Computed values

formula, symmetry, case, method, remark, result
Lu2Ti4O11, #15, "N-on-O substitution (N_O), 4e site (0, 0.68, 0.25)", HSE, further charges may be stable, triple donor level (3+/2+) above E_v 1.49 eV; triple donor level (3+/2+) below E_c 3.32 eV; double donor level (2+/+) above E_v 1.87 eV; double donor level (2+/+) below E_c 2.94 eV; transition level (+/−) above E_v 1.88 eV; transition level (+/−) below E_c 2.92 eV
K-phase YSiO2N, #15, "vacancy on the O sublattice (V_O), 8f site, fractional coordinates 0.14, 0.15, 0.2", DD-RSH-CAM, "By its imaginary polar vibration the perfect crystal would distort at 0 K, and these numbers are for the undistorted form", double donor level (2+/+) above E_v 3.55 eV; double donor level (2+/+) below E_c 3.56 eV; donor level (+/0) above E_v 3.73 eV; donor ionization energy (+/0) 3.38 eV
hexagonal La2O3, -, Mg-on-La substitution (Mg_La), HSE, further charges may be stable, double donor level (2+/+) above E_v 0.53 eV; double donor level (2+/+) below E_c 4.74 eV; transition level (+/−) above E_v 1.32 eV; transition level (+/−) below E_c 3.95 eV
monoclinic HfO2, #14, F-on-O substitution adjacent to a Ti-on-Hf substitution (F_O–Ti_Hf), HSE, -, donor level (+/0) above E_v 3.29 eV; donor ionization energy (+/0) 2.39 eV; acceptor ionization energy (0/−) 4.93 eV; acceptor level (0/−) below E_c 0.76 eV